With r2SCAN+U+rVV10 and HSE06, we obtain for CrI3 in R-3 a maximum polar-mode LO frequency ωLO of 256 cm^-1. With r2SCAN and r2SCAN+rVV10, we obtain for TeSe in P1 a maximum polar-mode LO frequency ωLO of 204 cm^-1. Calculations on MgAuF5 in P-1 with DFT-r2SCAN yield a maximum polar-mode LO frequency ωLO of 673 cm^-1. Calculations on DyWB4 in Pbam with DFT-r2SCAN yield a maximum polar-mode LO frequency ωLO of 843 cm^-1. Calculations on LaGaTiO5 in C2/c with DFT-r2SCAN yield a maximum polar-mode LO frequency ωLO of 763 cm^-1. Calculations on hexagonal LiZnSb in P63mc with DFT-r2SCAN yield a maximum polar-mode LO frequency ωLO of 266 cm^-1. Calculations on AgGaSiSe4 in I-4 with r2SCAN and r2SCAN+rVV10 yield a maximum polar-mode LO frequency ωLO of 434 cm^-1. Calculations on Ca2InNbO6 in P21/c with DFT-r2SCAN yield a maximum polar-mode LO frequency ωLO of 736 cm^-1. With DFT-r2SCAN, we obtain for B1 LiCl a maximum polar-mode LO frequency ωLO of 400 cm^-1. In the lab, it shows a zone-centre LO phonon of 398 cm⁻¹ (NaCl type, infrared reflectivity oscillator fit). Calculations on K2C2O4·H2O in C2/c with DFT-r2SCAN yield a maximum polar-mode LO frequency ωLO of 3407 cm^-1. With r2SCAN+U and PBEsol+U, we obtain for 6H-Ba3Cr2WO9 in P6_3/mmc a maximum polar-mode LO frequency ωLO of 726 cm^-1. With DFT-r2SCAN, we obtain for Ti2O(PO4)2 in P-1 a maximum polar-mode LO frequency ωLO of 1229 cm^-1. With r2SCAN and r2SCAN+rVV10, we obtain for SrCaS2 in R-3m a maximum polar-mode LO frequency ωLO of 329 cm^-1. Calculations on EuCuSeF in P4/nmm with r2SCAN and HSE06 yield a maximum polar-mode LO frequency ωLO of 377 cm^-1. Calculations on KNaSe in Pnma with r2SCAN and r2SCAN+rVV10 yield a maximum polar-mode LO frequency ωLO of 218 cm^-1. With r2SCAN and r2SCAN+rVV10, we obtain for HfP2S6 in Fdd2 a maximum polar-mode LO frequency ωLO of 619 cm^-1. Calculations on ZnGaPS in R3m with DFT-r2SCAN yield a maximum polar-mode LO frequency ωLO of 403 cm^-1. With r2SCAN and HSE06, we obtain for CuMgF6 in R-3 a maximum polar-mode LO frequency ωLO of 643 cm^-1. With r2SCAN+U and HSE06, we obtain for Al2CrF9 in P-3m1 a maximum polar-mode LO frequency ωLO of 792 cm^-1. Calculations on In2AsP in P-4m2 with r2SCAN and r2SCAN+rVV10 yield a maximum polar-mode LO frequency ωLO of 324 cm^-1. With DFT-r2SCAN, we obtain for La6WO12 in R-3 a maximum polar-mode LO frequency ωLO of 635 cm^-1. With r2SCAN and r2SCAN+rVV10, we obtain for K4Au6S5 in P-62c a maximum polar-mode LO frequency ωLO of 350 cm^-1. Calculations on Pr4O4Se3 in Amm2 with DFT-r2SCAN yield a maximum polar-mode LO frequency ωLO of 519 cm^-1. With DFT-r2SCAN, we obtain for Ba7Ti(BO3)6 in R-3 a maximum polar-mode LO frequency ωLO of 1348 cm^-1. With DFT-r2SCAN, we obtain for Mg3HgS4 in P-43m a maximum polar-mode LO frequency ωLO of 406 cm^-1. With r2SCAN+U and HSE06, we obtain for Sr2MnMoO6 in I4/m a maximum polar-mode LO frequency ωLO of 778 cm^-1. With DFT-r2SCAN, we obtain for LaYO2Se in P2_1/m a maximum polar-mode LO frequency ωLO of 558 cm^-1. Calculations on Sr3Ga3Ge2TaO14 in P321 with DFT-r2SCAN yield a maximum polar-mode LO frequency ωLO of 832 cm^-1. Calculations on KLaSi(CN2)4 in P2_12_12 with DFT-r2SCAN yield a maximum polar-mode LO frequency ωLO of 2286 cm^-1. With r2SCAN and HSE06, we obtain for BaRuSbO6 in P312 a maximum polar-mode LO frequency ωLO of 684 cm^-1. Calculations on La2ScTiO6 in P2_1/c with r2SCAN+U and HSE06 yield a maximum polar-mode LO frequency ωLO of 676 cm^-1. With DFT-r2SCAN, we obtain for InAl2F9 in P321 a maximum polar-mode LO frequency ωLO of 759 cm^-1.